First-principles data

At the r²SCAN+rVV10 level, NiAs-type NbS [P63/mmc] shows a magnetic moment of 0.00 μB/atom.
According to r²SCAN+U, NiCo2F6 [P42/mnm] (at 600 K) has a frequency below which heat is carried in 100 nm grains (50%) of 94 cm-1 and a frequency below which heat is carried in 100 nm grains (90%) of 222 cm-1.
According to r²SCAN+rVV10, Cs2Hg3Ge2S8 [P-1] has a mean Bader basin volume (Cs) of 38.0 Å³, a mean Bader basin volume (Hg) of 25.1 Å³, a mean Bader basin volume (Ge) of 12.6 Å³ and a mean Bader basin volume (S) of 30.0 Å³.
According to r²SCAN+rVV10, TiAl(110) deposited on HfC(100) has a work of separation of 2.42 J/m², a shortest distance across of 2.07 Å and a contact potential of -0.22 eV.
According to r²SCAN+rVV10, SnTaMoS6 [P3m1] has a volume of 20.1 Å³/atom.
At the r2SCAN meta-GGA level, ordered Mg₀.₅Zn₀.₅S [#115] shows a shear modulus of 26.5 GPa, a Young's modulus of 70.5 GPa, a Poisson ratio of 0.33, a density of 3.03 g/cm³, a hydrostatic bulk modulus of 68.3 GPa and a universal anisotropy index of 1.0.
According to r²SCAN+rVV10, CuCd₃Br₈ [#12] has a magnetic moment of 0.00 μB/atom.
According to HSE06 hybrid DFT, UVC₂ [#62] has a calculated band gap of 0.00 eV.